Simulation summary

According to r²SCAN, Sc$_3$Au$_2$Sn in #65 has an average Bader volume of Sc of 11.6 Å³, an average Bader volume of Au of 28.9 Å³ and an average Bader volume of Sn of 29.9 Å³.